Simulation summary

* BaMg12 (space group I4/mmm): r2SCAN compression modulus 34 GPa